Computed values

DFT-PBE run on Na (sodium) [P63/mmc] finished: cell volume (2 atoms) = 76.03 Å³
DFT-r2SCAN run on Bi5VTi10 [I422] finished: unit cell volume (Z = 2) = 622.1 Å³
DFT-PBEsol run on RuTi3 [Pm-3n] finished: unit cell volume = 121.4 Å³, number of formula units Z = 2
r²SCAN+rVV10 run on LuSb3O9 [Cc] finished: unit cell volume = 684.8 Å³, number of formula units Z = 4
r²SCAN+D3(BJ) run on In2Ga2BAs5 [I-4m2] finished: unit cell volume (20 atoms) = 452.1 Å³
r²SCAN+SOC run on TaWVC3 [P3m1] finished: unit cell volume (6 atoms) = 60.99 Å³
GFN1-xTB (tight binding) run on MoSe2 (molybdenum diselenide) [Cm] finished: unit cell volume (Z = 2) = 121.1 Å³
DFT (LDA) run on ZnNa2SiTe4 [I-4] finished: cell volume (16 atoms) = 486.2 Å³, volume per atom = 30.39 Å³
DFT-PBEsol run on YCu3Al2 [Cmmm] finished: unit cell volume (Z = 2) = 185.0 Å³
DFT-PBEsol run on GaAl2Sb3 [P3m1] finished: conventional cell volume (6 atoms) = 173.8 Å³
DFT-PBEsol run on ZrAl4GeO10 [Amm2] finished: conventional cell volume (Z = 2) = 339.4 Å³
DFT-PBEsol run on VW4NbC6 [P-6m2] finished: unit-cell volume = 123.1 Å³, number of atoms in the cell = 12
GFN1-xTB (tight binding) run on AlGa3InP5 [R3m] finished: conventional cell volume (hexagonal axes) = 683.9 Å³, number of formula units Z = 3
PET-OMAD-S (machine-learned potential) run on Sc6Mg2O [Fm-3m] finished: unit cell volume = 727.2 Å³, number of formula units Z = 4, volume per atom = 20.20 Å³
DFT-PBE run on NbTaC2 [R-3m] finished: unit-cell volume (hexagonal axes) = 135.2 Å³, number of formula units Z = 3
PBE+U run on FeAgS2O8 [C2/m] finished: unit cell volume (Z = 2) = 336.0 Å³, volume per atom = 14.00 Å³